DFT results

HSE06 + SOC predicts that electrons in BiNbO4 in Cmc21 has a largest ratio of power factor to scattering time at 300 K of 4.4 ×10¹⁰ W/(m K² s), a largest ratio of power factor to scattering time at 600 K of 11 ×10¹⁰ W/(m K² s) and a largest ratio of power factor to scattering time at 900 K of 19 ×10¹⁰ W/(m K² s).
r²SCAN+rVV10 predicts that cubic ordered AlSb$_{0.75}$As$_{0.25}$ in #215 has an average Bader volume of Al of 9.4 Å3, an average Bader volume of Sb of 47.2 Å3 and an average Bader volume of As of 40.8 Å3.
DFT-HSE06 gives Tl2UBr2Cl4 in C2/m a theoretical direct gap E$_g$^dir of 3.18 eV.
DFT (LDA) gives tetragonal ordered PbS$_{0.5}$Se$_{0.5}$(001) surface in #141 (thickness t = 9.0 Å) a surface electron affinity of 4.10 eV.
DFT-r2SCAN gives tetragonal Mg$_2$SnGeP$_4$ in #82 (at T = 600 K) an ω at 50% κ$_{ph}$ accumulation (100 nm grains) of 66 cm⁻¹ and an ω at 90% κ$_{ph}$ accumulation (100 nm grains) of 167 cm⁻¹.
r²SCAN shifted to the HSE06 gap gives triclinic AuIn$_3$O$_6$ in #2 a static index of refraction (electronic only) of 2.24, a clamped-ion dielectric permittivity ε(∞) of 5.02, a n at 589 nm of 2.35, a Δn (long-wavelength limit) of 0.336, a birefringence Δn at 589 nm of 0.410 and an Abbe coefficient of 14.
r²SCAN with HSE06 band edges predicts that an erbium monosilicide/germanium(100) Schottky junction (remark: this method failed a lab check: a barrier's change between two contacts on one III–V crystal; this method failed a lab check: a barrier's change between two nitrides or other such compounds on Si or Ge; 4f levels left out) has an n-type SBH of 0.401 eV and a p-type SBH of 0.251 eV.
DFT-r2SCAN predicts that Mg6Cd2Ga in P-62m has a DOS at the Fermi level of 0.35 per eV per atom.
DFT-HSE06 gives orthorhombic CaB$_2$C$_6$ in #42 a theoretical E$_g$ of 1.02 eV.
PET-OMAD, anharmonic (SCPH), at 300 K, on a structure that the potential relaxed and DFT didn't predicts that CuAu2AsO4 in P1 (temperature: 300) has a MLIP-based SCPH volume V at T = 300 K of 15.76 Å^3/atom.
r²SCAN+U+rVV10 shifted to the HSE06 gap gives monoclinic RbTlNiBr$_4$ in #11 a photon energy at which the direct absorption coefficient reaches 1 μm⁻¹ of 3.17 eV, a theoretical absorption threshold measured from the band-gap energy of 0.14 eV, a photon energy at which the direct absorption coefficient reaches 10 μm⁻¹ of 3.89 eV, a direct optical absorption coefficient α at λ = 589 nm of 0.00 per μm and an ideal PCE at 0.5 μm absorber thickness (direct transitions only) of 2.9 %.
DFT-HSE06 gives monoclinic Li$_4$Ca$_3$Mn$_2$N$_6$ in #12 a theoretical direct gap E$_g$^dir of 1.31 eV.
r²SCAN+rVV10 gives C12H16Cl2N2O in P-1 an enthalpy of formation of -0.22 eV atom⁻¹.
DFT-PBEsol gives monoclinic BaNbP$_2$O$_8$ in #12 a lowest Γ-point phonon frequency excluding acoustic modes (imaginary reported as negative) of 49.14 cm⁻¹.
DFT (LDA) predicts that monoclinic Ba$_2$Si$_3$O$_8$ in #4 ((001)-plane biaxial strain: +1.5%) (remark: doubtful) has a harmonic average of the effective mass of holes over crystal directions of 4.559 m0.
DFT-r2SCAN gives NbFe2Ni8 in C2/m a modulus of elasticity in shear of 84.8 GPa, a Young's modulus of 224 GPa, a Poisson's ratio σ of 0.32, a mass density of 8.95 g/cm3, a bulk modulus −V(∂P/∂V) of 206 GPa and a Ranganathan–Ostoja-Starzewski anisotropy index of 1.0.